DFT results

* YGa2 [P6/mmm]: DFT (r2SCAN) width of the hyperbolic range of photon energy 0.00 eV, chroma C* 4, lightness L* 74, redness a* -2, yellowness b* 4, least plasma energy over polarisations 4.18 eV
* indium selenide (In3Se4) [R-3m, rhombohedral]: r2SCAN+rVV10 width of the hyperbolic range of photon energy 0.81 eV, chroma C* 8, lightness L* 60, redness a* -3, yellowness b* -8, least plasma energy over polarisations 1.20 eV
* Pd2Te4Se3 [R3]: r2SCAN+rVV10 width of the hyperbolic range of photon energy 0.00 eV, chroma C* 2, lightness L* 90, redness a* 0.00, yellowness b* 2, least plasma energy over polarisations 4.15 eV
* LuMgSn intermetallic [I4/mmm, tetragonal]: r2SCAN+rVV10 width of the hyperbolic range of photon energy 0.00 eV, chroma C* 6, lightness L* 75, redness a* -5, yellowness b* 2, least plasma energy over polarisations 2.33 eV
* Hf6Cu8Be15 intermetallic [Fm-3m, cubic]: DFT (r2SCAN) width of the hyperbolic range of photon energy 0.00 eV, chroma C* 3, lightness L* 81, redness a* -1, yellowness b* 3, least plasma energy over polarisations 3.14 eV
* BaIn2Pb2 [C2/m]: DFT (r2SCAN) width of the hyperbolic range of photon energy 0.00 eV, chroma C* 2, lightness L* 83, redness a* 0.00, yellowness b* -2, least plasma energy over polarisations 3.06 eV
* MgIrCuSn intermetallic [F-43m, cubic]: r2SCAN+rVV10 width of the hyperbolic range of photon energy 0.00 eV, chroma C* 13, lightness L* 68, redness a* 0.00, yellowness b* -13, least plasma energy over polarisations 6.84 eV
* YSnTe2Se2 [P4/nmm, tetragonal]: r2SCAN+rVV10 width of the hyperbolic range of photon energy 1.17 eV, chroma C* 5, lightness L* 74, redness a* -5, yellowness b* -1, least plasma energy over polarisations 0.23 eV
* niobium ditelluride [R-3m, rhombohedral]: r2SCAN+rVV10 width of the hyperbolic range of photon energy 0.14 eV, chroma C* 5, lightness L* 66, redness a* 4, yellowness b* 3, least plasma energy over polarisations 0.83 eV
* bismuth thorium telluride (BiThTe) [P4/nmm, tetragonal]: DFT (r2SCAN) width of the hyperbolic range of photon energy 0.83 eV, chroma C* 7, lightness L* 68, redness a* -2, yellowness b* -7, least plasma energy over polarisations 1.28 eV
* lutetium palladium arsenide (LuPdAs) [P-62m, hexagonal]: DFT (r2SCAN) width of the hyperbolic range of photon energy 0.10 eV, chroma C* 3, lightness L* 72, redness a* 3, yellowness b* 1, share of sunlight that a flat surface absorbs 56 %
* BaMgGeH [P4/nmm]: r2SCAN+rVV10 width of the hyperbolic range of photon energy 0.00 eV, chroma C* 8, lightness L* 61, redness a* -3, yellowness b* -8, least plasma energy over polarisations 1.76 eV
* RuZnSn4 [I4/mcm]: DFT (r2SCAN) width of the hyperbolic range of photon energy 0.00 eV, chroma C* 2, lightness L* 82, redness a* -2, yellowness b* 1, least plasma energy over polarisations 1.84 eV
* barium bismuth telluride (BaBi7Te2) [R-3m, rhombohedral]: r2SCAN+rVV10 width of the hyperbolic range of photon energy 0.00 eV, chroma C* 5, lightness L* 98, redness a* -2, yellowness b* 4, least plasma energy over polarisations 1.72 eV
* RhPdSi [P-62m]: DFT (r2SCAN) width of the hyperbolic range of photon energy 0.00 eV, chroma C* 2, lightness L* 75, redness a* 2, yellowness b* 1, least plasma energy over polarisations 4.12 eV
* scandium ruthenium carbide (ScRu3C) [Pm-3m, cubic]: DFT (r2SCAN) width of the hyperbolic range of photon energy 0.00 eV, chroma C* 7, lightness L* 75, redness a* 0.00, yellowness b* -7, least plasma energy over polarisations 4.36 eV
* scandium beryllium boride (ScBeB) [P6_3/mmc, hexagonal]: DFT (r2SCAN) width of the hyperbolic range of photon energy 0.00 eV, chroma C* 9, lightness L* 81, redness a* -2, yellowness b* 8, least plasma energy over polarisations 3.69 eV
* Li2Cd2In intermetallic [P4/mbm, tetragonal]: DFT (r2SCAN) width of the hyperbolic range of photon energy 0.00 eV, chroma C* 3, lightness L* 92, redness a* -2, yellowness b* 1, least plasma energy over polarisations 6.15 eV
* CaGe3Sb3Te [P4/mmm, tetragonal]: DFT (r2SCAN) width of the hyperbolic range of photon energy 0.14 eV, chroma C* 2, lightness L* 91, redness a* 0.00, yellowness b* 2, least plasma energy over polarisations 2.69 eV
* YNiSi [P-6m2]: DFT (r2SCAN) width of the hyperbolic range of photon energy 0.25 eV, chroma C* 27, lightness L* 82, redness a* -3, yellowness b* 26, least plasma energy over polarisations 3.51 eV
* SrAu2Al2 [I4/mmm]: DFT (r2SCAN) width of the hyperbolic range of photon energy 0.00 eV, chroma C* 3, lightness L* 84, redness a* -3, yellowness b* 0.00, least plasma energy over polarisations 4.61 eV
* gold cadmium antimonide (AuCdSb) [F-43m, cubic]: DFT (r2SCAN) width of the hyperbolic range of photon energy 0.00 eV, chroma C* 11, lightness L* 78, redness a* -2, yellowness b* -11, least plasma energy over polarisations 4.72 eV
* Ca2MgAl3 [P63/mmc]: DFT (r2SCAN) width of the hyperbolic range of photon energy 0.00 eV, chroma C* 1, lightness L* 82, redness a* 1, yellowness b* -1, least plasma energy over polarisations 3.11 eV
* PdAsS [Pmn2_1, orthorhombic]: DFT (r2SCAN) width of the hyperbolic range of photon energy 0.00 eV, chroma C* 5, lightness L* 72, redness a* -3, yellowness b* -4, least plasma energy over polarisations 3.67 eV
* GeSbTe2 [R-3m, rhombohedral]: DFT (r2SCAN) width of the hyperbolic range of photon energy 0.00 eV, chroma C* 1, lightness L* 93, redness a* 0.00, yellowness b* -1, least plasma energy over polarisations 7.79 eV
* indium niobium sulfide (In3NbS2) [P-6m2, hexagonal]: DFT (r2SCAN) width of the hyperbolic range of photon energy 0.00 eV, chroma C* 3, lightness L* 82, redness a* 2, yellowness b* 2, least plasma energy over polarisations 1.57 eV
* BaSrPt intermetallic [Pnma, orthorhombic]: DFT (r2SCAN) width of the hyperbolic range of photon energy 0.00 eV, chroma C* 24, lightness L* 70, redness a* 5, yellowness b* 23, least plasma energy over polarisations 1.47 eV
* Na11Hg2Cd2 intermetallic [P-3m1, trigonal]: DFT (r2SCAN) width of the hyperbolic range of photon energy 0.00 eV, chroma C* 6, lightness L* 92, redness a* -2, yellowness b* 6, least plasma energy over polarisations 3.62 eV
* Pd2AuTe3Se3 [P31m, trigonal]: r2SCAN+rVV10 width of the hyperbolic range of photon energy 0.00 eV, chroma C* 3, lightness L* 91, redness a* -1, yellowness b* 3, least plasma energy over polarisations 4.53 eV
* 1T-palladium diselenide [P-3m1, trigonal]: r2SCAN+rVV10 width of the hyperbolic range of photon energy 0.00 eV, chroma C* 2, lightness L* 87, redness a* -2, yellowness b* 0.00, least plasma energy over polarisations 4.22 eV
* YThSbTe [P4/mmm, tetragonal]: DFT (r2SCAN) width of the hyperbolic range of photon energy 0.00 eV, chroma C* 7, lightness L* 55, redness a* 3, yellowness b* -7, least plasma energy over polarisations 4.85 eV
* SrZn2Al2 [I4/mmm]: DFT (r2SCAN) width of the hyperbolic range of photon energy 0.00 eV, chroma C* 2, lightness L* 80, redness a* -2, yellowness b* -1, least plasma energy over polarisations 5.60 eV